Computed values

A15 V3Ga was studied in r²SCAN, where its convex hull distance ΔE_hull equals 29 meV per atom, its cohesive energy equals 4.46 eV atom⁻¹, its DOS at EF equals 0.85 per eV per atom, its γ_bare equals 8.04 mJ/(mol K²) and its ρ equals 6.62 g/cm³. In the lab, it shows a Sommerfeld coefficient of 96 mJ/(mol K²) (A15) and a density of 6.64 g/cm³ (x-ray lattice parameters).

Within r²SCAN, TaMnFeGa [F-43m] is found to have a convex hull distance ΔE_hull of 107 meV per atom, a cohesive energy of 4.79 eV atom⁻¹, a DOS at EF of 0.30 per eV per atom, a γ_bare of 2.80 mJ/(mol K²), a ρ of 10.58 g/cm³ and a spin-orbit-corrected formation energy per atom of -0.116 eV atom⁻¹.

Within r²SCAN, CaFe2As2 [I4/mmm] is found to have a convex hull distance ΔE_hull of 7 meV per atom, a cohesive energy of 4.01 eV atom⁻¹, a DOS at EF of 0.11 per eV per atom, a γ_bare of 1.30 mJ/(mol K²) and a ρ of 5.39 g/cm³. Experiment gives CaFe2As2 (I4/mmm) a Sommerfeld coefficient of 5.4 mJ/(mol K²) (single crystal, relaxation calorimetry).

Within r²SCAN, Zr5Rh3 [P63/mcm] is found to have a convex hull distance ΔE_hull of 19 meV per atom, a cohesive energy of 6.24 eV atom⁻¹, a DOS at EF of 0.84 per eV per atom, a γ_bare of 15.92 mJ/(mol K²) and a ρ of 8.26 g/cm³.

Within r²SCAN, Ni5Pd2Pt5 [C2/m] is found to have a convex hull distance ΔE_hull of 41 meV per atom, a cohesive energy of 5.06 eV atom⁻¹, a DOS at EF of 1.08 per eV per atom, a γ_bare of 30.5 mJ/(mol K²), a ρ of 15.2 g/cm³ and a spin-orbit-corrected formation energy per atom of -0.067 eV atom⁻¹.

Within r²SCAN, MnRhIrAl [F-43m] is found to have a convex hull distance ΔE_hull of 20 meV per atom, a cohesive energy of 5.65 eV atom⁻¹, a DOS at EF of 0.45 per eV per atom, a γ_bare of 4.24 mJ/(mol K²), a ρ of 11.46 g/cm³ and a spin-orbit-corrected formation energy per atom of -0.792 eV atom⁻¹.

La2Pd3GaAl4 [P-4m2] was studied in r²SCAN, where its convex hull distance ΔE_hull equals 47 meV per atom, its cohesive energy equals 4.56 eV atom⁻¹, its DOS at EF equals 0.61 per eV per atom, its γ_bare equals 14.4 mJ/(mol K²) and its ρ equals 6.46 g/cm³.

Nb14MoIr [P4/mmm] was studied in r²SCAN, where its convex hull distance ΔE_hull equals 3 meV per atom, its cohesive energy equals 6.57 eV atom⁻¹, its DOS at EF equals 0.95 per eV per atom, its γ_bare equals 35.8 mJ/(mol K²), its ρ equals 9.43 g/cm³ and its spin-orbit-corrected formation energy per atom equals -0.143 eV atom⁻¹.

Within r²SCAN, Y2Rh4Cu2B [I4/mmm] is found to have a convex hull distance ΔE_hull of 0.0 meV per atom, a cohesive energy of 5.56 eV atom⁻¹, a DOS at EF of 0.21 per eV per atom, a γ_bare of 4.50 mJ/(mol K²) and a ρ of 9.07 g/cm³.

V2PdC [P6_3/mmc] was studied in r²SCAN, where its convex hull distance ΔE_hull equals 23 meV per atom, its cohesive energy equals 5.75 eV atom⁻¹, its DOS at EF equals 0.75 per eV per atom, its γ_bare equals 7.04 mJ/(mol K²) and its ρ equals 7.80 g/cm³.

Within r²SCAN, ScMgZr2N [P4/mmm] is found to have a convex hull distance ΔE_hull of 41 meV per atom, a cohesive energy of 5.23 eV atom⁻¹, a DOS at EF of 0.44 per eV per atom, a γ_bare of 5.15 mJ/(mol K²) and a ρ of 4.82 g/cm³.

TaV4Sb4 [I4/m] was studied in r²SCAN, where its convex hull distance ΔE_hull equals 37 meV per atom, its cohesive energy equals 4.32 eV atom⁻¹, its DOS at EF equals 0.41 per eV per atom, its γ_bare equals 8.64 mJ/(mol K²), its ρ equals 8.06 g/cm³ and its spin-orbit-corrected formation energy per atom equals -0.224 eV atom⁻¹.